compound & symmetry & method & remark & energy of formation [eV per atom] \\
\hline
CdHg3Zn2Te6 & P3m1 & PBEsol+D3(BJ) & doubtful: it includes the strain energy of another functional's geometry & -0.15 \\
Sr12P6O & R-3 & r²SCAN+rVV10 & - & -1.23 \\
Cd$_4$Y & Imma, No. 74 & r²SCAN+rVV10 & - & -0.25 \\
ordered HgSe$_{0.75}$S$_{0.25}$ & P-1, No. 2 & r²SCAN+D3(BJ) & - & -0.21 \\
ordered MgS$_{0.25}$Se$_{0.25}$Te$_{0.5}$ & R3m, No. 160 & GGA-PBEsol & - & -1.03 \\
ordered Ga$_{0.5}$Al$_{0.5}$P & Cm, No. 8 & DFT-LDA & doubtful: it includes the strain energy of another functional's geometry & -0.52 \\
Pt$_3$W & Pmmn, No. 59 & r²SCAN & - & -0.29 \\
ordered Mg$_{0.5}$Hg$_{0.25}$Zn$_{0.25}$S & R3m, No. 160 & LAK & doubtful: it includes the strain energy of another functional's geometry & -1.12 \\
As$_3$La$_6$SSe$_2$ & C2/m, No. 12 & r²SCAN+rVV10 & - & -2.13 \\
AgZr$_3$ & Imm2, No. 44 & r²SCAN & - & 0.02 \\
GeMnOS & P4/nmm, No. 129 & r²SCAN & - & -0.94 \\
AgB$_{90}$Hf$_{44}$ & Cmmm, No. 65 & r²SCAN & - & -1.02 \\